{"compound": "ordered Ba0.5Ca0.5N2", "space_group": "C2", "method": "r2SCAN", "remark": "without LO-TO splitting", "highest-frequency Γ mode without LO–TO splitting [cm⁻¹]": 1535}
{"compound": "Rb2TlAgBr4", "space_group": "Cmcm", "method": "r2SCAN+rVV10", "V_zz(Ag) [×10²¹ V/m²]": -1.06, "Ag quadrupolar asymmetry parameter η_Q": 0.80}
{"compound": "ScTi6Sn4 intermetallic", "space_group": "R-3m", "method": "r2SCAN", "logarithmic volume derivative of the magnetic moment": 1.58, "bulk modulus [GPa]": 101}
{"compound": "Cd2Pd6B", "space_group": "Fm-3m", "method": "PBEsol", "mass density [g/cm3]": 10.97, "nearest-neighbor distance averaged over all atoms [Å]": 2.245, "lattice constant a [Å]": 8.089, "⟨d⟩ from the Cd site to its 12 NNs [Å]": 2.860}
{"compound": "Mo2Si3C5", "space_group": "R3m", "system": "-1.5% strain along [0001], no Poisson relaxation", "method": "r2SCAN", "lowest zone-centre optic mode frequency (negative when imaginary) [cm⁻¹]": 77.81}
{"compound": "Hf4NbC3N2", "space_group": "R-3m", "method": "r2SCAN", "DOS near E_F (about ±0.2 eV) [states/eV per atom]": 0.209}
{"compound": "PtPd2 intermetallic", "space_group": "P-3m1", "method": "HSE06", "lowest zone-centre optic mode frequency (negative when imaginary) [cm⁻¹]": 67.56}
{"compound": "rubidium niobium chloride (Rb2NbCl6)", "space_group": "I4/mmm", "method": "r2SCAN+rVV10 shifted to the HSE06 gap", "calculated excess of the optical onset over the energy gap [eV]": 0.23, "photon energy at which the direct absorption coefficient reaches 10 μm⁻¹ [eV]": 3.09, "direct absorption coefficient at 589 nm [per μm]": 0.11, "limiting efficiency of a 0.5-micrometre-thick solar cell based on the direct absorption spectrum [%]": 5.0}